Simulation summary

According to PET-OMAD-S (machine-learned potential), TiTaW₂ (P4/mmm, No. 123) has a stiffness matrix element C44 of 43.94 GPa, a Poisson's ratio (Hill) of 0.403, a longitudinal wave speed c_L in a polycrystal of 4.125 km/s, a transverse wave speed c_T in a polycrystalline solid of 1.663 km/s and a θ_D from elastic constants of 222.2 K. At the r2SCAN meta-GGA level, LiAl2RuO6 (R3) shows a computed energy band gap of 1.2 eV. At the r2SCAN meta-GGA level, RuCuAl₂ (P4/mmm, No. 123) shows a frequency of the lowest Γ-point optical mode (negative values denote imaginary frequencies) of 147.8 cm⁻¹, a phonon-limited in-plane resistivity ρ_ab at room temperature of 7.915 micro-ohm cm, a c-axis resistivity due to electron-phonon scattering at room temperature of 10.80 micro-ohm cm, an electron-phonon coupling constant λ of 0.292 and an electron MFP at room temperature of 17.01 nm. According to PET-MAD-S 1.6 (machine-learned potential), InAl₂N₃ (P3m1, No. 156) ((0001)-plane biaxial strain: +3%) has a volume per atom of 13 Å^3/atom. At the SevenNet-0+D3(BJ) (machine-learned potential) level, Mg₂Cd₂Se₃Te (P3m1, No. 156) shows a frequency of the lowest Γ-point optical mode (negative values denote imaginary frequencies) of 26.11 cm⁻¹. At the r2SCAN meta-GGA level, Pd₂Cu₂Au₅In₃ (P4/mmm, No. 123) shows a theoretical density of 13.66 g/cc, a crystal binding energy relative to isolated atoms of 3.57 eV/atom and a DOS(E_F) of 0.33 per eV per atom. At the the Bethe-Salpeter equation (on r2SCAN's bands) level, monoclinic ZnWO₄ shows a lowest singlet exciton binding energy from the Bethe–Salpeter equation of 0.498 eV, a first bright exciton energy above S_1 of 0.000 meV, a total oscillator strength of the lowest bright exciton of 0.51 per nm³ and an exciton singlet–triplet splitting of 177.6 meV. At the r2SCAN+rVV10 level, LiCuRuF₆ (C2, No. 5) shows a theoretical density of 4.86 g/cc, a ΔE vs. competing phases of 27 meV atom⁻¹ and a crystal binding energy relative to isolated atoms of 4.14 eV/atom. At the r2SCAN meta-GGA level, SmNiBi2 (P4/nmm) shows a volume per atom of 25 Å^3/atom. According to PET-OMat-S+D3(BJ) (machine-learned potential), Ga2AlP2N (Cm) has an E_f of -0.5 eV/atom. When BeO (wurtzite, P63mc) at ambient pressure is measured, the band gap is 10.59 eV. According to HSE06@PBE, wurtzite BeO (P6₃mc, No. 186) (under 12 GPa pressure) has a computed energy band gap of 10.1 eV. Experimentally, unstrained Al4C3 (R-3m) has a band gap of 3.0 eV (approximate value). At the HSE06 hybrid DFT level, rhombohedral Al₄C₃ (ε = +2.4% along [0001], all other strain components zero) shows a computed energy band gap of 2.1 eV. At the a fit to the RPA's screening (on r2SCAN's bands) level, Cs2Ga2GeAs4 (Ibam) shows a screening parameter μ of 1.14 Å⁻¹. According to DFT-LDA, NaGaTe2 (I-42d) has a volume per atom of 32 Å^3/atom. At the r2SCAN meta-GGA level, LiZnGa (Pnma, No. 62) shows a planar-surface α_s of 34 %, a LSPR quality factor −ε′/ε″ (λ = 250 nm) of 2.05, a reflectance at 250 nm of 76 %, a visible light transmission (VLT) at 10 nm film thickness of 16 % and a 250 nm reflectivity contrast between light polarizations of 7 points. According to r2SCAN+rVV10, Ga₂SnO₄Cl₂ (C2/m, No. 12) has a theoretical density of 4.61 g/cc and a crystal binding energy relative to isolated atoms of 4.40 eV/atom. According to r2SCAN+D4, W₂O₅Cl₂ (C2/m, No. 12) has a theoretical density of 5.55 g/cc. At the r2SCAN meta-GGA level, KF₂ (I4/mmm, No. 139) (remark: the magnetic order is undecided) shows a maximum on-site magnetic moment of 0.48 μ_B, a net magnetization of 0.24 T and a magnetic energy difference ΔE = E_other − E_FM (lowest-energy other order) of 0.0 meV per magnetic atom. According to r2SCAN+rVV10, NdCo₄B₄ (P4₂/n, No. 86) (remark: 4f moments left out; the magnetic order is undecided) has a maximum on-site magnetic moment of 0.17 μ_B, a net magnetization of 0.00 T, a magnitude of the spin polarization at the Fermi level of 0.0 % and a magnetic energy difference ΔE = E_other − E_FM (lowest-energy other order) of 0.0 meV per magnetic atom. Experimentally, ZnS (P63mc) has a band gap of 3.91 eV (2H, 2 K, gap at Gamma). At the HSE06@PBE level, 2H-ZnS shows a computed energy band gap of 3.5 eV. According to HSE06+D3, SbPS₄ (C222₁, No. 20) has an E_f of -0.3 eV/atom. At the r2SCAN meta-GGA level, B₃AsSe₆ (P31m, No. 157) shows a theoretical density of 4.47 g/cc, a ΔE vs. competing phases of 141 meV atom⁻¹ and a crystal binding energy relative to isolated atoms of 3.71 eV/atom. According to r2SCAN+rVV10, for the best-conducting or the mean polarisation, Pt2Bi3 (P63/mmc) has a lowest plasmon energy ħω_p (highest-conductivity or averaged polarization) of 15.67 eV. According to HSE06 hybrid DFT, matlockite-type PbBrF has a computed energy band gap of 3.5 eV. According to r2SCAN meta-GGA, Li₂HfN₂ (P3̄m1, No. 164) has a m_h* along the heaviest direction of 3.23 m0, an energy separation between the highest and second-highest valence bands at the VBM k-point of 0.00 eV, a minimum CB to CB+1 separation ΔE_min around the CBM of 2.62 eV and a closest approach in energy of the top valence band to the next lower band around the VBM of 0.00 eV. According to DFT-LDA, the (11-20) surface of AgAl3 (P-6m2) (10.1 Å film) (remark: doubtful: it includes the strain energy of another functional's geometry) has a surface energy σ of 1.2 J/m². At the PBE0@PBE level, Li₂Bi₂Se₃S (Imm2, No. 44) shows a computed energy band gap of 1.2 eV. According to r2SCAN meta-GGA, SrIr₂Al (R3̄m, No. 166) has a computed energy band gap of 0.0 eV. At the r2SCAN meta-GGA level, Cs2AgF5 (P4/mmm) shows a total magnetic moment per atom of 0.0 μ_B/atom. According to DFT-LDA, YRu3Be2 (P6/mmm) has a theoretical density of 8.22 g/cc and a DOS(E_F) of 1.27 per eV per atom. According to DFT (PBEsol), Pb₂CdSTe₂ (P3̄m1, No. 164) (remark: without LO-TO splitting) has an ω_max(Γ) of 186 cm⁻¹. At the r2SCAN level, B-doped Si (10^18.6 cm⁻³) grown at 1150 °C shows a log10 of the hole concentration in cm⁻³ of 18.60, a log10 of the solid solubility limit in atoms/cm³ of 20.08 and a dopant supersaturation of -0.508 eV.